Simulation summary

| crystal | symmetry | method | ΔE_hull [meV atom⁻¹] | cohesion energy [eV per atom] | density of states at the Fermi level [per eV per atom] | unenhanced Sommerfeld coefficient γ [mJ/(mol K²)] | mass density [g/cm^3] | E_form (SOC) [eV per atom] |
|---|---|---|---|---|---|---|---|---|
| SrBi₂ScO₆ | R3, No. 146 | DFT-r2SCAN | 129 | 4.92 | 0.06 | 1.4 | 7.09 | -2.076 |